crystal  space group  method  result
ordered Zr$_{0.5}$Ti$_{0.5}$N  No. 187  r2SCAN meta-GGA  density of states within about 0.2 eV of the Fermi level 0.280 states/eV per atom; mean Fermi velocity 4.176 10⁵ m/s; Drude plasma energy (mean over directions) 4.363 eV; Drude plasma energy (in the basal plane) 3.377 eV; Drude plasma energy (along c) 5.855 eV; resistivity times mean free path, ρλ (mean over directions) 14.59 10⁻¹⁶ Ω m²
Pb9As4S15  R3m  r²SCAN+rVV10  mean electron mass 1.20 electron masses